r²SCAN+SOC gives holes in wolframite-type ScTaO4 a S (600 K, doping 1e+18 cm⁻³) of 841 uV/K, a S (600 K, doping 1e+19 cm⁻³) of 643 uV/K, a S (600 K, doping 1e+20 cm⁻³) of 445 uV/K and a S (600 K, doping 1e+21 cm⁻³) of 252 uV/K.
DFT-r2SCAN predicts that Sr2Pd4AuGe3 (P-4m2, tetragonal) has a volume-normalized absorption cross section of a small nanosphere in water (400–700 nm) of 31 μm²/μm³ and a volume-normalized absorption cross section of a small nanosphere in water (700–1350 nm) of 5.3 μm²/μm³.